Computed values

We ran GGA-PBE on HfGa4 in P4/mmm and found that its unit cell volume is 179.8 Å³ and its number of formula units Z is 2.
We ran r2SCAN meta-GGA on LiLaF4 in Amm2 and found that its unit cell volume is 175.4 Å³, its number of formula units Z is 2 and its volume per atom is 14.62 Å³.
We ran r2SCAN+SOC on Nb3Mo3Ge2Si in P-62m and found that its unit cell volume (9 atoms) is 141.7 Å³.
When Sc6RuBi2 in P-62m is calculated with r2SCAN meta-GGA, the unit cell volume (Z = 1) is 208.7 Å³.